Simulation summary

Compound  Symmetry  Case  Functional  Remark  Theoretical band gap [eV]  experiment
NaBaCe2(CO3)4F  P6_3/mmc  -  r2SCAN+U  -  1.94  -
La4Li4SiGe3  C2  -  HSE  -  0.00  -
LaMg2Ni  Cmcm  -  r²SCAN  -  0.00  -
Sr4PbTe3Se2  Cm  -  r²SCAN  -  2.18  -
Sn3Ge2C  I-4m2  +1% uniaxial strain along [001]  HSE  -  0.00  -
RuAu7  Fm-3m  -  GGA-PBEsol  -  0.00  -
Er2ScIn3Te6  C2/m  -  r2SCAN+rVV10  4f levels left out  0.00  -
ZrNb2Te6  C2/m  -  HSE  -  0.00  -
Y2Mo4Ga3C3  C2/c  -  r²SCAN  -  0.00  -
cubic perovskite strontium metasilicate  -  at 15 GPa  PBEsol+D3  -  3.75  -
pyrite-type silicon dioxide  Pa-3  -  r2SCAN0  -  8.27  SiO2 (hexagonal, P3121): band gap = 8.9 eV (direct)
Hf2PdTe3Se3  R3  -  revTPSS  -  0.18  -